When a bilayer with MoSeTe on top of PtSSe is calculated with r2SCAN+rVV10 with HSE06 band edges (remark: this method failed a lab check: barrier for holes), the VBO (PtSSe − MoSeTe) is -0.916 eV.

When $\mathrm{Vac_{S}}$ (q = 0) in In$_{2}$BiS$_{4}$ (space group P4/nnc, no. 126) (in the sulfur-rich limit) is calculated with r2SCAN+rVV10, the unrelaxed formation energy E$_{f}$ is 2.87 eV and the change in total magnetic moment is 0.0 Bohr magnetons.

We ran r2SCAN on CoTi$_{5}$Sb$_{2}$ (space group I4/mcm, no. 140) and found that its density of states at the Fermi level is 0.94 per eV per atom.

We ran r2SCAN+U ΔSCF, scaled to measurement on orthorhombic Ba2SiO4 (space group Pnma) and found that its estimated E$_{abs}$ (Ce³⁺, lowest 4f→5d) is 3.79 eV.

When a film of BP(111)B on cubic GaN(111)A, fit 3 is calculated with r2SCAN+rVV10, the ideal work of adhesion is 4.66 J m-2, the minimum atom–atom separation across the interface is 1.72 angstrom and the dipole at the interface is 0.52 eV.

We ran r2SCAN on Ga$_{2}$Sr$_{2}$S$_{5}$(1 0 0) (space group Pbca, no. 61) (remark: may be polar) and found that its E$_{surf}$ is 0.72 J m-2.

When Pu$_{4}$UO$_{10}$ (space group I4/m, no. 87) is calculated with r2SCAN+U, the E$_{hull}$ is 2 meV/atom and the mass per unit volume is 11.47 g/cm^3.

When AlCo$_{2}$Si (space group Fm-3m, no. 225) (ferromagnetic (110) planes stacked antiferromagnetically) is calculated with WC, the density of electronic states g(E) within roughly 0.4 eV on either side of the Fermi level is 0.757 states/eV per atom and the largest atomic spin magnetic moment is 0.000 Bohr magnetons.